First-principles data

- ZnBeSe2 in No. 8: HSE06 ΔE_f -0.88 eV per atom
- Sr2MgGe2O7 in No. 113: HSE06 calculated E_g 5.46 eV